Computed values

Q: What does r²SCAN give for Pb2SrF6 [I4/mmm]?
A: The unit cell volume (Z = 2) is 304.7 Å³.

Task: estimate the r²SCAN result for IrU3Rb2O12 [R-3m].
Answer: unit cell volume (hexagonal axes, 54 atoms) 964.4 Å³

Task: estimate the GGA-PBE result for sodium cobalt oxide [Pmmn].
Answer: unit cell volume (Z = 2) 85.46 Å³ and volume per atom 10.68 Å³

Q: What does PET-OMat-S (machine-learned potential) give for Sn2AgAu [P-3m1]?
A: The unit cell volume (Z = 1) is 96.49 Å³.

Task: estimate the r²SCAN result for Zn3La4Si5 [P-6m2].
Answer: unit cell volume 267.0 Å³, number of atoms in the cell 12 and volume per atom 22.25 Å³

Q: What does r2SCANh give for FeVO3 [R-3]?
A: The unit cell volume (hexagonal axes) is 300.0 Å³, the number of formula units Z is 6 and the volume per atom is 10.00 Å³.

Q: What does GGA-PBEsol give for Sb2TeSe [R-3m]?
A: The unit cell volume (hexagonal axes) is 327.4 Å³ and the number of formula units Z is 3.

Task: estimate the r²SCAN result for LiCoGe2 [Cmcm].
Answer: unit cell volume (Z = 4) 227.7 Å³

Q: What does GGA-PBEsol give for Cd2MnS3 [I-4m2]?
A: The unit cell volume is 274.9 Å³, the number of formula units Z is 2 and the volume per atom is 22.91 Å³.

Task: estimate the r²SCAN result for Al4ZnIr3La2 [P-4m2].
Answer: unit cell volume 191.0 Å³, number of atoms in the cell 10 and volume per atom 19.10 Å³

Task: estimate the GGA-PBEsol result for Al4RhRu3 [Cmmm].
Answer: unit cell volume 210.4 Å³ and number of formula units Z 2

Task: estimate the r²SCAN result for TiScB2C [R3m].
Answer: unit cell volume (hexagonal axes) 152.1 Å³, number of formula units Z 3 and volume per atom 10.14 Å³

Task: estimate the GGA-PBEsol result for In3As2Sb [I-4m2].
Answer: unit cell volume (Z = 2) 360.7 Å³

Q: What does rigid-ion Morse (force field) give for rock-salt CaO [Fm-3m]?
A: The unit cell volume (Z = 4) is 108.9 Å³.

Task: estimate the SOGGA result for Ni4AuPdRh2Ge4 [I4mm].
Answer: unit cell volume (Z = 2) 314.7 Å³ and volume per atom 13.11 Å³

Task: estimate the GFN1-xTB (tight binding) result for copper.
Answer: unit cell volume (4 atoms) 55.85 Å³ and volume per atom 13.96 Å³

Q: What does DFT-LDA give for NiGa2S4 [I-4]?
A: The unit cell volume (14 atoms) is 262.4 Å³.

Q: What does r²SCAN give for InNa5O4 [Pbca]?
A: The unit cell volume is 1204 Å³, the number of formula units Z is 8 and the volume per atom is 15.05 Å³.

Q: What does r²SCAN give for NiTmC2 [Amm2]?
A: The unit cell volume (8 atoms) is 92.48 Å³ and the volume per atom is 11.56 Å³.

Q: What does r²SCAN give for BiAu2AgBa4 [R-3m]?
A: The unit cell volume (hexagonal axes, Z = 3) is 852.8 Å³ and the volume per atom is 35.54 Å³.

Q: What does MACE-MPA-0 (machine-learned potential) give for SnGe3 [P3m1]?
A: The unit cell volume is 105.2 Å³ and the number of formula units Z is 1.

Task: estimate the HSE result for beta-zinc pyrophosphate.
Answer: unit cell volume (22 atoms) 239.1 Å³

Q: What does r²SCAN give for BiTlP2Se6 [P21]?
A: The unit cell volume is 559.6 Å³ and the number of formula units Z is 2.

Q: What does r²SCAN give for UB2C [R-3m] (remark: doubtful)?
A: The unit cell volume (hexagonal axes, 36 atoms) is 405.7 Å³.